Simulation summary

La2Pd4AgGa3 (space group P-4m2)
functional: PBEsol
cell volume: 192.1 Å³
number of atoms in the cell: 10
volume per atom: 19.21 Å³

LaVAl2 (space group C2/m)
functional: r2SCAN
cell volume (Z = 12): 999.8 Å³